Simulation summary

When CuTe on diamond(001) is calculated with DFT-r2SCAN, the interface energy is 4.54 J/m².
We ran DFT-r2SCAN on Ti₅Ge₃/Cd₂SeTe (001) and found that its interface energy is 0.200 J/m².
We ran DFT-r2SCAN on HfGe₂/InAlAs₂ (110) and found that its interface energy is 0.67 J/m².
We ran DFT-r2SCAN on AuSn on diamond(111) and found that its interface energy is 3.85 J/m².